Ni₅Sn₃ (space group C2/c) | DFT-r2SCAN | density of states at the Fermi level 0.60 per eV per atom
Heusler Pd₂HfAl (space group Fm3̄m) | DFT-r2SCAN | density of states at the Fermi level 0.55 per eV per atom
Sc₄PdCu₂Zn (space group R3̄m) | DFT-r2SCAN | density of states at the Fermi level 0.57 per eV per atom
La₅Pd₅Ag₂ (space group C2/m) | DFT-r2SCAN | density of states at the Fermi level 0.61 per eV per atom
TiPt₉In₂ (space group P4/mmm) | DFT-r2SCAN | density of states at the Fermi level 0.58 per eV per atom
MgIn₂Sn₅ (space group Imm2) | DFT-r2SCAN | density of states at the Fermi level 0.50 per eV per atom
ThPt₂Si₂ (space group P4/nmm) | DFT-r2SCAN | density of states at the Fermi level 0.29 per eV per atom
ScZrRuAl (space group P4mm) | DFT-r2SCAN | density of states at the Fermi level 0.26 per eV per atom
Rh₂HfSn (space group I4/mmm) | DFT-r2SCAN | density of states at the Fermi level 0.30 per eV per atom
Hf₂CoNi (space group Fm3̄m) | DFT-r2SCAN | density of states at the Fermi level 0.70 per eV per atom
Mg2In (space group P-62m) | DFT-r2SCAN | density of states at the Fermi level 0.32 per eV per atom
Ba₃Zn₄ (space group Cmcm) | DFT-r2SCAN | density of states at the Fermi level 0.70 per eV per atom
NiPt₉In₂ (space group P4/mmm) | DFT-r2SCAN | density of states at the Fermi level 0.82 per eV per atom
MnNi₄Ga (space group C2/m) | DFT-r2SCAN | density of states at the Fermi level 0.67 per eV per atom
Ca8Mg2Pd (space group C2/m) | DFT-r2SCAN | density of states at the Fermi level 1.00 per eV per atom
Ca₂Au₃Ga₆ (space group P6̄2m) | DFT-r2SCAN | density of states at the Fermi level 0.32 per eV per atom